DFT results

[RPA+ on r²SCAN's orbitals] monoclinic ZrO2, interstitial K diffusion, q=+1 (remark: this method missed its lab check): barrier height for migration in the [0 1 0] direction = 2.15 eV
[HSE06 + spin-orbit coupling] AuAsO3 (C2/m), holes: Seebeck coefficient S at T = 300 K and doping concentration 1e+18 cm⁻³ = 478 uV/K, Seebeck coefficient S at T = 300 K and doping concentration 1e+19 cm⁻³ = 288 uV/K, Seebeck coefficient S at T = 300 K and doping concentration 1e+20 cm⁻³ = 114 uV/K, Seebeck coefficient S at T = 300 K and doping concentration 1e+21 cm⁻³ = 29 uV/K